Calculated properties

MnAl3C3 (space group R3m) / DFT (r2SCAN) / magnetic moment 0.00 μB/atom
melt-quenched amorphous Ge–O (33.3 at.% Ge and 66.7 at.% O), gadolinium substitutional on germanium, avg. over sites / hybrid DFT (HSE06) (remark: this method failed its lab check; a learned potential made the glass) / transition level above valence band (0/-1) 2.14 eV / transition level below conduction band (0/-1) 3.09 eV
CsAg3ZrSe4 (space group P-43m) / r2SCAN+rVV10 / energy above hull 134 meV/atom / cohesive energy 3.78 eV/atom / density 4.93 g/cm³
Pb3CdSeTe3 (space group Cm), P = 6 GPa / hybrid DFT (HSE06) / volume 28.4 Å³/atom
ZrTiO4 (space group Pmmm), +2.4% uniaxial strain along [010], other dimensions held / rSCAN / hole mass (harmonic mean over directions) 2.441 m_e
TbCuAs2 (space group P4/nmm) / DFT (PBEsol) / density of states within about 0.2 eV of the Fermi level 1.965 states/eV per atom / spin polarisation near the Fermi level -86.12 % / largest spin moment on one atom 5.920 μB
RbSr2US5 (space group Immm) / r2SCAN+rVV10 / energy above hull 55 meV/atom / cohesive energy 4.86 eV/atom / density 4.11 g/cm³ / formation energy with spin-orbit coupling -1.971 eV/atom
PdSiSeS2 (space group C2/m), T = 600 K / r2SCAN+rVV10 / lattice thermal conductivity within one 100 nm grain (a) 0.56 W/(m K) / lattice thermal conductivity within one 100 nm grain (b) 12 W/(m K) / lattice thermal conductivity within one 100 nm grain (c) 0.57 W/(m K)
Ni4TiSi3 (space group Cmm2) / RPA@r2SCAN (remark: doubtful: it includes the strain energy of another functional's geometry) / formation energy -0.32 eV/atom
LiPtCrO4 (space group P4122), double counting: following, bands: r2scan, kelvin: 600, wavelength: 633 / r2SCAN+DMFT at 600 K with no U on the anions, paramagnetic, at long wavelengths / long-wave refractive index by DMFT 2.39
Cr4Mn5Al (space group P4/mmm) / DFT (r2SCAN) (remark: metallic, and in good metals electrons carry most of the heat) / bulk over shear modulus 1.41 / longitudinal sound speed 5.22 km/s / transverse sound speed 3.15 km/s / mean sound speed 3.49 km/s / Debye temperature 429 K / minimum lattice thermal conductivity 1.1 W/(m K)
SrCu4Al4 (space group I4/m) / DFT (r2SCAN) / mean Bader basin volume (Sr) 21.3 Å³ / mean Bader basin volume (Cu) 24.4 Å³ / mean Bader basin volume (Al) 10.1 Å³
C22H22Cl2S2 (space group P-1) / r2SCAN+rVV10 / band centre from the valence band top (filled shells, Cl 3p) -4.12 eV
CoPd3 (100) (space group P4/mmm), outermost layer half a plane of Pd, subsurface CoPd / DFT (r2SCAN) / work function 4.61 eV
Nb2GaC (space group R3m), V_C^0 center, relative to the pure elements, supercell of 28 atoms / DFT (PBEsol) / formation energy 2.69 eV
ScTiCu (space group P-62m) / DFT (PBEsol) / magnetic moment 0.14 μB/atom
ZnPdAg3 (space group Cm) / PET-MAD-S 1.6 (machine-learned potential) / formation energy -0.10 eV/atom
La4CoAu2 (space group C2/m) / DFT (r2SCAN) / volume 28.9 Å³/atom
RaB2O4 (space group Pbcn) / DFT (r2SCAN) / electrons per atom (filled shells, B 2p) 1.1 / band centre from the valence band top (filled shells, B 2p) -4.69 eV / electrons per atom (filled shells, O 2p) 5.0 / band centre from the valence band top (filled shells, O 2p) -2.65 eV
MnCoAs (space group P-62m) / DFT (r2SCAN) / volume 13.2 Å³/atom
Zn0.25Mn0.75S (space group F-43m), random alloy / DFT (r2SCAN) / density 3.56 g/cm³
AlTa3(PO4)6 (space group R3), T = 300 K / DFT (r2SCAN) / cubic forces at classical thermal displacements percent of harmonic 13
La3Zn3Al (space group C2/m) / DFT (r2SCAN) / formation energy -0.37 eV/atom
Pbcn W2C(111) on P41212 SiO2(001) / r2SCAN+rVV10 / shortest distance across 1.92 Å